DFT results

We ran DFT (r2SCAN) on BBe2GaO5 (Imma, #74) and found that its net magnetic moment is 0.00 μB per formula unit.